Calculated properties

HoKS₂ (space group R-3m, No. 166) / DFT-r2SCAN (remark: 4f levels left out) / phonon-induced slope of E_g(T) at room temperature without thermal expansion -0.43 meV/K / zero-point vibrational correction to the bandgap without lattice expansion -161 meV / electron-phonon renormalization of the band gap at room temperature (fixed lattice) -236 meV
RuBiS (space group P2₁/c, No. 14) / DFT-r2SCAN / phonon-induced slope of E_g(T) at room temperature without thermal expansion -0.22 meV/K / zero-point vibrational correction to the bandgap without lattice expansion -45 meV / electron-phonon renormalization of the band gap at room temperature (fixed lattice) -85 meV
ZrSr₂O₄ (space group Pbam, No. 55) / DFT-r2SCAN / phonon-induced slope of E_g(T) at room temperature without thermal expansion -0.68 meV/K / zero-point vibrational correction to the bandgap without lattice expansion -491 meV / electron-phonon renormalization of the band gap at room temperature (fixed lattice) -589 meV
RhAsS (space group Pca2₁, No. 29) / DFT-r2SCAN / dE_g/dT due to thermal expansion at room temperature -0.07 meV/K / lattice expansion contribution to the zero-point renormalization of the band gap -15 meV / lattice-expansion term of the band-gap renormalisation at room temperature -27 meV
BaAuSeF (space group Cmme) / DFT-r2SCAN / dE_g/dT due to thermal expansion at room temperature 0.08 meV/K / lattice expansion contribution to the zero-point renormalization of the band gap 2 meV / lattice-expansion term of the band-gap renormalisation at room temperature 22 meV
B₆P (space group R-3m, No. 166) / DFT-r2SCAN / dE_g/dT due to thermal expansion at room temperature -0.02 meV/K / lattice expansion contribution to the zero-point renormalization of the band gap -18 meV / lattice-expansion term of the band-gap renormalisation at room temperature -20 meV
zircon-type ScPO₄ / DFT-r2SCAN / dE_g/dT due to thermal expansion at room temperature -0.11 meV/K / lattice expansion contribution to the zero-point renormalization of the band gap -48 meV / lattice-expansion term of the band-gap renormalisation at room temperature -65 meV